DFT results

| Compound | Functional | Remark | Result |
|---|---|---|---|
| amorphous Ge47S53 | r2SCAN+rVV10 | a learned potential made the glass; this method failed its lab check; its conductivities tend to be low | Allen-Feldman thermal conductivity (600 K) 0.260 W/(m K) |
| a-Sb19Te47S34 (at.%) | r2SCAN+rVV10 | a learned potential made the glass; this method failed its lab check; its conductivities tend to be low | Allen-Feldman thermal conductivity (100 K) 0.138 W/(m K); Allen-Feldman thermal conductivity (150 K) 0.145 W/(m K); Allen-Feldman thermal conductivity (200 K) 0.148 W/(m K); Allen-Feldman thermal conductivity (250 K) 0.150 W/(m K); Allen-Feldman thermal conductivity (400 K) 0.152 W/(m K); Allen-Feldman thermal conductivity (500 K) 0.152 W/(m K) |